- FeUBr6 (space group C2/m): r²SCAN+U+rVV10 first-neighbor distance r(Fe–Br) 2.62 Å, first-neighbor distance r(U–Br) 2.77 Å
- Li3Cr2PaTe6 (space group C2/m): hybrid DFT (HSE06) theoretical spin-resolved band gap (one channel) 2.01 eV
- LiBeN (space group P21/c): DFT (r2SCAN) second-order elastic constant C<sub>11</sub> 150 GPa, second-order elastic constant C<sub>12</sub> 68.2 GPa, second-order elastic constant C<sub>13</sub> 92.7 GPa, second-order elastic constant C<sub>22</sub> 162 GPa, second-order elastic constant C<sub>23</sub> 44.8 GPa, second-order elastic constant C<sub>33</sub> 250 GPa
- BaCaMgSbP (space group Cmc2<sub>1</sub>, no. 36), T = 600 K: r²SCAN+rVV10 grain-interior phonon thermal conductivity parallel to a at 100 nm grain size 1.6 W/(m·K), lattice thermal conductivity along the b axis within a single 100 nm grain 0.80 W/(m·K), lattice thermal conductivity κ<sub>L</sub> of an individual 100 nm crystallite along the c axis 0.85 W/(m·K)
- Pt<sub>2</sub>Ni<sub>3</sub>CoAl<sub>6</sub> (space group Amm2, no. 38): rev-vdW-DF2 magnetization M 0.0 Bohr magnetons per atom
- C<sub>8</sub>H<sub>14</sub>N<sub>2</sub>O<sub>9</sub>Sr (space group C2/c, no. 15): r²SCAN+rVV10 theoretical electronic band gap 4.9 eV
- CdIn2Zr2S8 (space group Imm2), (110) surface: DFT (r2SCAN) surface ionization energy 6.6 eV
- HfZr2PtAu2Al3 (space group Amm2), Ni substituting for Au, 1 in 8: DFT (r2SCAN) a 4.087 Å, b 11.64 Å, unit cell dimension c 6.774 Å, mean dopant–neighbour distance over the 9 closest atoms 2.697 Å, ΔV<sub>atom</sub>/V<sub>atom</sub> -1.159 %
- ordered Sr<sub>0.8</sub>Ca<sub>0.2</sub>H<sub>2</sub> (space group R-3m, no. 166): r²SCAN + SOC r2SCAN band gap with spin-orbit coupling 1.05 eV
- Ni<sub>2</sub>WO<sub>6</sub> (space group P-1, no. 2): r²SCAN+U formation energy -1.5 eV per atom
- Bi<sub>2</sub>Te<sub>2.667</sub>Se<sub>0.333</sub> (space group R-3m, no. 166), randomly substituted solid solution: r²SCAN+rVV10 cell volume per atom 34 Å^3/atom
- stranskiite (CuZn<sub>2</sub>(AsO<sub>4</sub>)<sub>2</sub>), (11-1) surface plane, O-terminated, with O and ZnO beneath: DFT (r2SCAN) magnetization integrated within the sphere around each topmost Cu atom 0.66 μ_B